Calculated properties

Compound, Space group, Method, Result
Ce₂Rh₆P, Fm3̄m, r²SCAN, imaginary part of the interband dielectric function at 0.5 eV 61; imaginary part of the interband dielectric function at 0.75 eV 48; imaginary part of the interband dielectric function at 1 eV 32; imaginary part of the interband dielectric function at 1.25 eV 22; imaginary part of the interband dielectric function at 1.5 eV 23; imaginary part of the interband dielectric function at 2 eV 22
Ni₃Ge, Pmmn, r²SCAN, imaginary part of the interband dielectric function at 3 eV 8.2; imaginary part of the interband dielectric function at 5 eV 8.9
CaZn₂GaAl, Imm2, r²SCAN, imaginary part of the interband dielectric function at 3 eV 16; imaginary part of the interband dielectric function at 5 eV 5.5
La₂Rh₃In, R3̄m, r²SCAN, imaginary part of the interband dielectric function at 3 eV 18; imaginary part of the interband dielectric function at 5 eV 8.4
Zr₆AuBi, Pm3̄, r²SCAN, imaginary part of the interband dielectric function at 3 eV 9.9; imaginary part of the interband dielectric function at 5 eV 7.8
Ca₂Rh₄CuAs₃, P4̄m2, r²SCAN, imaginary part of the interband dielectric function at 0.5 eV 47; imaginary part of the interband dielectric function at 0.75 eV 31; imaginary part of the interband dielectric function at 1 eV 32; imaginary part of the interband dielectric function at 1.25 eV 32; imaginary part of the interband dielectric function at 1.5 eV 26; imaginary part of the interband dielectric function at 2 eV 14
CaAg₂Ge₂, P4/nmm, r²SCAN, imaginary part of the interband dielectric function at 0.5 eV 95; imaginary part of the interband dielectric function at 0.75 eV 43; imaginary part of the interband dielectric function at 1 eV 44; imaginary part of the interband dielectric function at 1.25 eV 17; imaginary part of the interband dielectric function at 1.5 eV 13; imaginary part of the interband dielectric function at 2 eV 6.3
Fe₄CoGe₂, R3̄m, r²SCAN, imaginary part of the interband dielectric function at 0.5 eV 44; imaginary part of the interband dielectric function at 0.75 eV 26; imaginary part of the interband dielectric function at 1 eV 19; imaginary part of the interband dielectric function at 1.25 eV 18; imaginary part of the interband dielectric function at 1.5 eV 20; imaginary part of the interband dielectric function at 2 eV 21
Yb₃Ge₅, P6̄2m, r²SCAN, imaginary part of the interband dielectric function at 0.5 eV 45; imaginary part of the interband dielectric function at 0.75 eV 51; imaginary part of the interband dielectric function at 1 eV 33; imaginary part of the interband dielectric function at 1.25 eV 26; imaginary part of the interband dielectric function at 1.5 eV 28; imaginary part of the interband dielectric function at 2 eV 22
La₂IrZn₃, Cm, r²SCAN, imaginary part of the interband dielectric function at 0.5 eV 92; imaginary part of the interband dielectric function at 0.75 eV 62; imaginary part of the interband dielectric function at 1 eV 43; imaginary part of the interband dielectric function at 1.25 eV 32; imaginary part of the interband dielectric function at 1.5 eV 25; imaginary part of the interband dielectric function at 2 eV 17
SnTaO3, C2, r²SCAN, imaginary part of the interband dielectric function at 0.5 eV 11; imaginary part of the interband dielectric function at 0.75 eV 7.2; imaginary part of the interband dielectric function at 1 eV 5.4; imaginary part of the interband dielectric function at 1.25 eV 4.6; imaginary part of the interband dielectric function at 1.5 eV 4.4; imaginary part of the interband dielectric function at 2 eV 5.4
Zr₂Rh₂Sn, P4/mbm, r²SCAN, imaginary part of the interband dielectric function at 0.5 eV 73; imaginary part of the interband dielectric function at 0.75 eV 57; imaginary part of the interband dielectric function at 1 eV 56; imaginary part of the interband dielectric function at 1.25 eV 37; imaginary part of the interband dielectric function at 1.5 eV 19; imaginary part of the interband dielectric function at 2 eV 23
V₁₂Rh₃Ir, Pmmm, r²SCAN, imaginary part of the interband dielectric function at 0.5 eV 87; imaginary part of the interband dielectric function at 0.75 eV 95; imaginary part of the interband dielectric function at 1 eV 53; imaginary part of the interband dielectric function at 1.25 eV 53; imaginary part of the interband dielectric function at 1.5 eV 61; imaginary part of the interband dielectric function at 2 eV 40
LaSc₂Zr, P4/mmm, r²SCAN, imaginary part of the interband dielectric function at 3 eV 9.6; imaginary part of the interband dielectric function at 5 eV 4.4
Ba₂CdGa₇, P4̄m2, r²SCAN, imaginary part of the interband dielectric function at 0.5 eV 79; imaginary part of the interband dielectric function at 0.75 eV 40; imaginary part of the interband dielectric function at 1 eV 24; imaginary part of the interband dielectric function at 1.25 eV 23; imaginary part of the interband dielectric function at 1.5 eV 24; imaginary part of the interband dielectric function at 2 eV 25
NiAs-type FeN, -, r²SCAN, imaginary part of the interband dielectric function at 0.5 eV 80; imaginary part of the interband dielectric function at 0.75 eV 59; imaginary part of the interband dielectric function at 1 eV 43; imaginary part of the interband dielectric function at 1.25 eV 33; imaginary part of the interband dielectric function at 1.5 eV 31; imaginary part of the interband dielectric function at 2 eV 21
Ti₂PdPt₃, Cmmm, r²SCAN, imaginary part of the interband dielectric function at 3 eV 25; imaginary part of the interband dielectric function at 5 eV 8.5
AgAu7Zn2, I4/mmm, r²SCAN, imaginary part of the interband dielectric function at 0.5 eV 101; imaginary part of the interband dielectric function at 0.75 eV 60; imaginary part of the interband dielectric function at 1 eV 33; imaginary part of the interband dielectric function at 1.25 eV 21; imaginary part of the interband dielectric function at 1.5 eV 17; imaginary part of the interband dielectric function at 2 eV 6.9
RbZnSbTe₃, Cmcm, r2SCAN+rVV10, imaginary part of the interband dielectric function at 0.5 eV 16; imaginary part of the interband dielectric function at 0.75 eV 9.4; imaginary part of the interband dielectric function at 1 eV 8.7; imaginary part of the interband dielectric function at 1.25 eV 2.5; imaginary part of the interband dielectric function at 1.5 eV 7.8; imaginary part of the interband dielectric function at 2 eV 5.5
Ni₁₂As₅, I4/m, r²SCAN, imaginary part of the interband dielectric function at 0.5 eV 69; imaginary part of the interband dielectric function at 0.75 eV 55; imaginary part of the interband dielectric function at 1 eV 36; imaginary part of the interband dielectric function at 1.25 eV 29; imaginary part of the interband dielectric function at 1.5 eV 24; imaginary part of the interband dielectric function at 2 eV 16
Ca₃PtIn₃Ge₂, P6̄2m, r²SCAN, imaginary part of the interband dielectric function at 3 eV 13; imaginary part of the interband dielectric function at 5 eV 5.9
Sc2MgFe, P4/mmm, r²SCAN, imaginary part of the interband dielectric function at 0.5 eV 49; imaginary part of the interband dielectric function at 0.75 eV 39; imaginary part of the interband dielectric function at 1 eV 25; imaginary part of the interband dielectric function at 1.25 eV 21; imaginary part of the interband dielectric function at 1.5 eV 17; imaginary part of the interband dielectric function at 2 eV 18
BaIr₂In₂, I4/mmm, r²SCAN, imaginary part of the interband dielectric function at 3 eV 12; imaginary part of the interband dielectric function at 5 eV 6.1
CaCu₅Ga₇, Imm2, r²SCAN, imaginary part of the interband dielectric function at 3 eV 15; imaginary part of the interband dielectric function at 5 eV 6.7